1. monoclinic Cr3Se4 [C2/m]: DFT (r2SCAN) mean on site force constant (Cr) 128 N/m, mean on site force constant (Se) 114 N/m
2. Ba5Bi2O10 [Cc], N on O's site, site 4a at 0.32 0.07 0.13: r2SCAN with HSE06 band edges transition level above valence band (+1/0) 1.31 eV, transition level below conduction band (+1/0) 1.47 eV, transition level above valence band (0/-1) 1.57 eV, transition level below conduction band (0/-1) 1.21 eV
3. AlPdSrGe2 [I-4m2, #119]: DFT (r2SCAN) volume 19.9 Å³/atom
4. Cu2CaO3 [Pmmn, #59], uniaxial strain ∥ [100]: +3%: HISS volume 12.3 Å³/atom
5. Zn2MgCs3F9 [P-3m1, #164]: DFT (r2SCAN) hole mass (in the ab plane) 5.7 m_e, hole mass (along c) 8.3 m_e
6. AlPS4 [P222, #16], n-type carriers: HSE06+SOC highest power factor over relaxation time (300 K) 12 ×10¹⁰ W/(m K² s), highest power factor over relaxation time (600 K) 22 ×10¹⁰ W/(m K² s), highest power factor over relaxation time (900 K) 26 ×10¹⁰ W/(m K² s)
7. BaTe3 [Pmm2]: r2SCAN+rVV10 states at Fermi level with spin-orbit coupling 0.17 per eV per atom
8. Sn4Pd2Sb [R-3m, #166]: DFT (r2SCAN) interband ε2 (3 eV) 8.0, interband ε2 (5 eV) 6.1
9. LaTaNbPt2 [I-4m2]: DFT (PBEsol) (remark: doubtful: the cell is unstable against strain in DFT) elastic constant C11 150.7 GPa, elastic constant C12 107.0 GPa, elastic constant C13 160.0 GPa, elastic constant C33 199.9 GPa, elastic constant C44 -20.03 GPa
10. Al7P2As3Sb2 [R3m, #160]: PET-MAD-S 1.6 (machine-learned potential) lowest optical phonon at the zone centre (negative if imaginary) 36.94 cm⁻¹
11. Ti2CuCo [Imm2, #44]: DFT (r2SCAN) transverse speed of sound in a polycrystal 2.169 km/s, elastic Debye temperature 306.7 K
12. CrAgSrTe3 [P2_1/m, #11]: r2SCAN+rVV10 elastic constant (C11) 47.9 GPa, elastic constant (C12) 27.5 GPa, elastic constant (C13) 35.7 GPa, elastic constant (C22) 91.0 GPa, elastic constant (C23) 31.1 GPa, elastic constant (C33) 74.6 GPa
13. AgCuSrGeS3Se [P1, #1], at a pressure of 2 GPa: DFT (PBEsol) longest distance from Cu to its first shell of neighbours 2.409 Å, change in volume -3.775 %
14. InP (111)B on a V2MoO8 (010) substrate: r2SCAN+rVV10 work of separation 0.791 J/m², shortest distance across 2.09 Å
15. Ti5MoFe4 [P4/mmm]: DFT (r2SCAN) electrons per atom (filled shells, Ti 3d) 2.9, band centre from the Fermi level (filled shells, Ti 3d) -2.20 eV, electrons per atom (filled shells, Mo 4d) 5.5, band centre from the Fermi level (filled shells, Mo 4d) -2.07 eV, electrons per atom (filled shells, Fe 3d) 7.0, band centre from the Fermi level (filled shells, Fe 3d) -1.91 eV
16. C6H7ClO3 [Pnma, #62]: r2SCAN+rVV10 mean electron effective mass 9.00 m_e
17. CrCl2 [Pnnm, #58]: r2SCAN+D4 spin moment of Cr 3.40 μB; vs observed: ordered moment 3.86 μB (distorted rutile, for Cr)
18. In5La3 [Cmcm, #63], (110) surface plane, terminated by a half layer of In over La: DFT (r2SCAN) tensile surface stress averaged over directions 0.7 N/m
19. Pt2Y2Ge [C2/c, #15]: DFT (r2SCAN) states at Fermi level with spin-orbit coupling 0.53 per eV per atom
20. Ba5Rh2O9 [P321]: hybrid DFT (HSE06) calculated band gap 1.14 eV
21. ordered Sn0.8Ge0.2Te [I4, #79]: r2SCAN+rVV10 nearest neighbours (Ge–Te) 2.78 Å, nearest neighbours (Sn–Te) 3.02 Å
22. Ru2MoNb3 [P4/mmm, #123], ε = +1.5% along [001], all other strain components zero: DFT (r2SCAN) energy relative to the unstrained cell 3.806 meV/atom, uniaxial stress, positive in tension 5.700 GPa
23. ZnGeAsP [Cc, #9]: r2SCAN with HSE06 band edges p type limit above valence band -0.26 eV, n type limit below conduction band 0.44 eV
24. GaPtEr [Pnma, #62]: DFT (r2SCAN) electrons per atom (filled shells, Er 5d) 2.1, band centre from the Fermi level (filled shells, Er 5d) -2.97 eV, electrons per atom (filled shells, Pt 5d) 8.9, band centre from the Fermi level (filled shells, Pt 5d) -3.77 eV, electrons per atom (filled shells, Ga 4s) 1.2, band centre from the Fermi level (filled shells, Ga 4s) -6.92 eV